Simulation summary

When arsenic-site chromium in monazite-type neodymium arsenate is calculated with the study of a defect in HSE06 (with r²SCAN's lattice and size correction) (remark: 4f levels left out), the donor level below the CBM (HSE06) is 3.79 eV, the HSE06 defect acceptor level above the VBM is 3.25 eV and the deepest defect energy level above the VBM or below the CBM, whichever is closer (DFT-HSE06) is 3.05 eV.

When interstitial H in Cu2GeI4 (space group P-3m1) is calculated with the study of a defect in HSE06 (with r²SCAN+rVV10's lattice and size correction), the donor level below the CBM (HSE06) is 1.86 eV, the HSE06 defect acceptor level above the VBM is 0.48 eV, the deepest defect energy level above the VBM or below the CBM, whichever is closer (DFT-HSE06) is 0.48 eV and the HSE06 formation energy of H_i⁺ at the VBM (H$_{2}$ gas reference) is 1.80 eV.

When phosphorus-site silicon in orthorhombic ordered In$_{0.25}$Al$_{0.75}$P (space group Pmn2$_{1}$, #31) is calculated with the study of a defect in HSE06 (with r²SCAN's lattice and size correction), the donor level below the CBM (HSE06) is 2.36 eV, the HSE06 defect acceptor level above the VBM is 0.47 eV and the deepest defect energy level above the VBM or below the CBM, whichever is closer (DFT-HSE06) is 0.47 eV.